V2AlC/AlGaN2(0001) interface | r²SCAN with HSE06 band edges (remark: this method failed its lab check) | electron barrier 0.91 eV | hole barrier 3.27 eV
TiN/Cd2SeTe(001) interface | r²SCAN with HSE06 band edges (remark: this method failed a lab check: a barrier's change between two contacts on one III–V crystal; this method failed a lab check: a barrier's change between two nitrides or other such compounds on Si or Ge) | electron barrier 0.14 eV | hole barrier 0.96 eV
In/GaP(001) interface | r²SCAN with HSE06 band edges (remark: this method failed a lab check: a barrier's change between two contacts on one III–V crystal; this method failed a lab check: a barrier's change between two nitrides or other such compounds on Si or Ge) | electron barrier 1.48 eV | hole barrier 0.755 eV [expt.: In on GaP: Schottky barrier for holes 1.04 eV ((110) face, laterally homogeneous, image-force corrected, I/V)]
cubic Laves phase NdMg2(100) contact on SnSe(010) [Cmcm] | r²SCAN+rVV10 with HSE06 band edges (remark: this method failed a lab check: a barrier's change between two metals on one substrate; 4f levels left out) | electron barrier -0.14 eV | hole barrier 0.63 eV
Ru(0001)/single-layer HfSe2 contact | r²SCAN+rVV10 with HSE06 band edges (remark: this method failed a lab check: a barrier's change between two contacts, against spectra) | electron barrier 0.266 eV | hole barrier 0.87 eV
P63/mmc NiSb(10-10) on P4/nmm SnO(001) | r²SCAN+rVV10 with HSE06 band edges (remark: this method failed a lab check: a barrier's change between two metals on one substrate) | electron barrier 0.04 eV | hole barrier 0.21 eV
face-centered cubic Pb(100) contact on tetragonal Ca3BN3(110) | r²SCAN+rVV10 with HSE06 band edges (remark: this method failed a lab check: a barrier's change between two metals on one substrate) | electron barrier 0.584 eV | hole barrier 0.707 eV
monolayer GeS on Ti(11-20) | r²SCAN+rVV10 with HSE06 band edges (remark: the sheet didn't stay whole; this method failed a lab check: a barrier's change between two contacts, against spectra) | electron barrier 1.554 eV | hole barrier 0.846 eV
ZrSiSe/single-layer MoS2 contact | r²SCAN+rVV10 with HSE06 band edges (remark: this method failed a lab check: a barrier's change between two contacts, against spectra) | electron barrier 0.804 eV | hole barrier 1.274 eV
MoNi3/InGaAs2(001) interface | r²SCAN with HSE06 band edges (remark: this method failed its lab check) | electron barrier 0.08 eV | hole barrier 0.44 eV
hexagonal HfB2(10-11) contact on monoclinic ScNbO4(010) | r²SCAN+rVV10 with HSE06 band edges (remark: this method failed a lab check: a barrier's change between two metals on one substrate) | electron barrier 1.05 eV | hole barrier 4.09 eV
CsCl-type YAg(110) contact on tetragonal Sr2ZnN2(001) | r²SCAN+rVV10 with HSE06 band edges (remark: this method failed a lab check: a barrier's change between two metals on one substrate) | electron barrier 0.07 eV | hole barrier 1.55 eV
cubic HfC(100) contact on tetragonal BAsO4(100), fit 2 | r²SCAN+rVV10 with HSE06 band edges (remark: this method failed a lab check: a barrier's change between two metals on one substrate) | electron barrier 0.339 eV | hole barrier 6.41 eV
NbCrN on AlSb(110) | r²SCAN with HSE06 band edges (remark: this method failed its lab check) | electron barrier 0.59 eV | hole barrier 0.98 eV
monoclinic NbAs2(10-1) contact on rhombohedral CaCN2(01-12) | r²SCAN+rVV10 with HSE06 band edges (remark: this method failed a lab check: a barrier's change between two metals on one substrate) | electron barrier 3.28 eV | hole barrier 1.57 eV
Nb3Sn on CdS(10-10) | r²SCAN with HSE06 band edges (remark: this method failed its lab check) | electron barrier 0.36 eV | hole barrier 1.81 eV
a-Hf0.5Si0.5O1.71N0.19/GaN stack | r²SCAN with hybrid band edges (remark: a learned potential made the glass; this method failed a lab check: barrier for electrons) | electron barrier 2.50 eV
Au(111) bonded to orthorhombic perovskite-type CaTiO3(100) | r²SCAN+rVV10 with HSE06 band edges | electron barrier 0.81 eV
rutile-type IrO2(100) contact on cubic SiC2N4(110), fit 2 | r²SCAN+rVV10 with HSE06 band edges (remark: this method failed a lab check: a barrier's change between two metals on one substrate) | electron barrier 3.41 eV | hole barrier 2.15 eV
RhTe2/single-layer phosphorene contact | r²SCAN+rVV10 with HSE06 band edges (remark: this method failed a lab check: a barrier's change between two contacts, against spectra) | electron barrier 1.086 eV | hole barrier 0.431 eV
ScAu/4H-SiC(000-1) interface | r²SCAN with HSE06 band edges (remark: this method failed its lab check) | electron barrier 1.63 eV | hole barrier 1.51 eV
B2 TmTl(100) contact on tetragonal AgYTe2(001) | r²SCAN+rVV10 with HSE06 band edges (remark: this method failed a lab check: a barrier's change between two metals on one substrate; 4f levels left out) | electron barrier 0.46 eV | hole barrier 0.97 eV
Pm-3n W(110) on P-4m2 AlInAs2(100) [zincblende (110)] | r²SCAN+rVV10 with HSE06 band edges (remark: this method failed a lab check: a barrier's change between two metals on one substrate) | electron barrier 0.521 eV | hole barrier 0.877 eV
Sb(0001)/single-layer SnS2 contact | r²SCAN+rVV10 with HSE06 band edges (remark: this method failed a lab check: a barrier's change between two contacts, against spectra) | electron barrier 0.212 eV | hole barrier 2.251 eV